formula; space group; system; functional; remark; result
Ge4SeS3; P-1, triclinic; -; r²SCAN+rVV10 with HSE06 band edges; -; "Fermi-level limit for hole doping measured upward from the top of the valence band -0.29 eV; n-type doping limit below the CBM 0.69 eV"
YbBaPBr; R3m, rhombohedral; -; r²SCAN+rVV10; -; "volume-normalised absorption cross-section of a small spherical particle in water over 400–700 nm 7.7 μm²/μm³; volume-normalised absorption cross-section of a small spherical particle in water over 700–1350 nm 4.9 μm²/μm³"
PdSnAs; P21/c; (100) surface; DFT-r2SCAN; -; surface formation energy 0.73 J/m²
PtRu3Sc4; R-3m, rhombohedral; -; DFT-r2SCAN; -; "interband contribution to ε_2 at 0.5 eV 30; interband contribution to ε_2 at 0.75 eV 11; interband contribution to ε_2 at 1 eV 16; interband contribution to ε_2 at 1.25 eV 12; interband contribution to ε_2 at 1.5 eV 15; interband contribution to ε_2 at 2 eV 12"
elpasolite-type N2H8NaGaF6; -; -; DFT-r2SCAN; "has imaginary modes; without LO-TO splitting"; highest phonon wavenumber at q = 0 (without LO–TO splitting) 3494 cm-1
Bi2Ag3K2Fr; R-3m, rhombohedral; -; r²SCAN+rVV10; -; formation energy -0.32 eV per atom
Rb2TlAgCl6; P21/c; -; r²SCAN+rVV10; -; "silver 4d band centre (filled states only, valence band top at zero) -2.19 eV; per-atom electron population of the occupied Cl(3p) states 5.5; chlorine 3p band centre (filled states only, valence band top at zero) -2.34 eV"
BaZn2P2O8; P21/c, monoclinic; self-trapped hole (STH); DFT-r2SCAN; -; "polaron stabilization energy 0.96 eV; level energy relative to the VBM (E − E_VBM) 2.29 eV; structural distortion energy ΔE_dist 1.33 eV"
NbSiO4; P1, triclinic; -; DFT-r2SCAN; -; formation energy -2.85 eV per atom
GaGeBr3; Cmcm; -; r²SCAN+rVV10; -; "m_e* (DOS) 0.54 m₀; conduction-band effective DOS at 300 K 9.9e+18 cm⁻³; CB1–CB2 separation 0.29 eV; effective mass of holes 0.54 m₀; density-of-states mass m_d* for holes 0.85 m₀; VB effective density of states at 300 K 2e+19 cm⁻³"
SnCd4Se5; R-3m, rhombohedral; -; PET-OMat-S (machine-learned potential); -; "c44 26.11 GPa; VRH Poisson's ratio 0.306; polycrystalline longitudinal sound velocity 3.688 km s⁻¹; speed of sound (shear waves, polycrystal) 1.949 km s⁻¹; Debye temperature from elastic constants 223.2 K"
rock-salt yttrium monoantimonide; -; -; vdW-DF2; -; calculated E_g 0.00 eV